DFT results

We ran DFT-PBE on Na2OHI (space group I4/mmm, No. 139) and found that its theoretical band gap is 3.5 eV.